Crystal  Space group  System  Method  Remark  Result
rhombohedral BiInO3  R-3  -  r²SCAN + spin-orbit coupling  -  hole-band spin splitting 0.00 meV; valence-band spin-splitting coefficient α 0.00 eV Å; conduction band spin-splitting energy 0.00 meV; linear spin-splitting coefficient of the conduction band 0.00 eV Å
trigonal Y3P2Te  P-3m1  -  r2SCAN meta-GGA  -  volume per atom 25 Å³/atom
orthorhombic CaPt2Al  Pmmn  -  r2SCAN meta-GGA  -  Al quadrupolar coupling constant CQ (absolute value) 10.8 MHz; highest ν_NQR(Al) 3.20 MHz
La2PdZn3Ga4  P-4m2  -  r2SCAN meta-GGA  -  D(EF) 0.38 per eV per atom
triclinic CaFeF6  P-1  -  r²SCAN+U  -  Fe–F nearest-neighbor distance 1.77 Å; Ca–F nearest-neighbor distance 2.23 Å
a-HfO2 covered by largely disordered Ti3Sc, with 2 interfacial O atoms per nm²  -  -  r²SCAN with HSE06 band edges  a learned potential made the glass; doubtful  Schottky barrier to the valence band 4.471 eV
La3IrPd2Sn3  P-62m  -  r2SCAN meta-GGA  -  principal EFG component Vzz at the La site 6.98 ×10²¹ V/m²; La quadrupolar coupling constant CQ (absolute value) 34.8 MHz; highest ν_NQR(La) 7.43 MHz; principal EFG component Vzz at the Pd site 20.1 ×10²¹ V/m²; Pd-site field-gradient asymmetry parameter 0.00
orthorhombic Y2Au2Si3  Cmcm  -  r2SCAN meta-GGA  -  elastic constant C44 49.1 GPa; elastic constant C55 65.7 GPa; elastic constant C66 54.1 GPa
orthorhombic CdSnAsP  I2_12_12_1  As vacancy defect (Vac(As))  r²SCAN+rVV10 with HSE06 band edges  -  unpaired electron number in the q = 0 state 1; unpaired electron number in the q = -1 state 0.00
orthorhombic ordered Cs0.25Rb0.75I  Cmmm  -  HSE06 hybrid DFT  -  computed minimum vertical gap between the valence and conduction bands 4.91 eV; computed electronic band gap Eg with SOC included 4.57 eV; computed minimum direct band gap with spin-orbit coupling 4.57 eV
Zr4C3  R-3m  -  r2SCAN meta-GGA  -  volume per atom 15 Å³/atom
matlockite-type NdOCl  -  S on the Cl site (S(Cl))  r²SCAN with HSE06 band edges  further charges may be stable  zero-phonon energy for electron capture at a centre of charge 0 4.13 eV; dFC (electron capture, initial charge state 0) 0.97 eV; mean energy of the phonons coupled to electron capture by a center of charge 0 36 meV; lower bound on the Huang–Rhys factor S for electron capture in charge state 0 26.8; emission peak energy for radiative electron capture in charge state 0 3.16 eV
orthorhombic NaYbGeO4  Pnma  -  r2SCAN meta-GGA  -  NV (300 K) 1.5e+20 cm^-3; VB1–VB2 splitting in the spin channel of the VBM 0.00 eV; absolute energy difference between the majority- and minority-spin VBMs 0.40 eV
monoclinic RbLaW2O8  C2/m  La vacancy defect (Vac(La)), in the growth that favours it most  r²SCAN with HSE06 band edges  further charges may be stable  defect formation energy E^f for a mid-gap Fermi level 2.88 eV
monoclinic BaSbAs  P2_1/m  -  r2SCAN meta-GGA  doubtful  D(E) averaged from about 0.2 eV below to about 0.2 eV above EF 0.268 states/eV per atom
orthorhombic Mg2GaPN4  Pmn2_1  Mg vacancy defect (Vac(Mg))  r²SCAN with HSE06 band edges  -  (-/2-) thermodynamic transition level above the valence band edge 1.91 eV; (-/2-) thermodynamic transition level below the conduction band edge 2.14 eV
Li3PuSe3  R-3  -  r2SCAN meta-GGA  -  magnitude of the Pu spin magnetic moment with spin-orbit coupling 4.65 μB
tetragonal AgCd2InSe4  I-42m  holes in the valence band  r²SCAN + spin-orbit coupling  The undoped crystal's own electrons and holes change the coefficient by 10 μV/K or more up to 10¹⁹ per cm³ at 900 K, and the second set's often at heavier doping and lower temperature too. Those values hang on the gap, and on giving electrons and holes the same relaxation time. r2SCAN usually makes a gap too narrow. HSE06 gives these bands a gap of 1.13 eV  thermoelectric power at 600 K and a carrier density of 1e+18 cm⁻³ 607 μV K⁻¹; thermoelectric power at 600 K and a carrier density of 1e+19 cm⁻³ 419 μV K⁻¹; thermoelectric power at 600 K and a carrier density of 1e+20 cm⁻³ 239 μV K⁻¹; thermoelectric power at 600 K and a carrier density of 1e+21 cm⁻³ 107 μV K⁻¹
hexagonal ordered Ba0.5Ca0.5As  P-6m2  -2% uniaxial strain along [1-100]  SG4  -  strain energy per atom 2.128 meV atom⁻¹; uniaxial tensile stress (negative in compression) -1.069 GPa
orthorhombic Ta3RuPt2  Pmma  -  r2SCAN meta-GGA  -  DOS at the Fermi level (SOC included) 0.83 per eV per atom; E_coh with spin-orbit coupling 7.02 eV per atom
rhombohedral Pb3SnGe4Te8  R3m  -  derived from perturbation theory for the dielectric response (r²SCAN)  -  refractive index for light polarised along the slowest principal axis 5.73; mean Born dynamical charge on Ge 5.87 e
L21 TiCu2Al  -  -  DFT (PBEsol)  -  lowest q = 0 optical phonon frequency ν_opt (minus sign if imaginary) 142.6 1/cm
orthorhombic Ca2Sn2Se5  Cmc2_1  -  r²SCAN+rVV10 shifted to the HSE06 gap  -  computed blueshift of the absorption onset from the bandgap 0.56 eV; direct optical absorption onset E_onset at 10 μm⁻¹ 2.49 eV; α at 589 nm (direct transitions only) 7.5 per μm; theoretical maximum power conversion efficiency of a 0.5 μm thick solar cell from direct absorption 7.9 %
tetragonal LaPd4Zn8  I4/mmm  -  r2SCAN meta-GGA  -  average QTAIM charge of La 1.53 e; average QTAIM charge of Pd -0.69 e; average QTAIM charge of Zn 0.15 e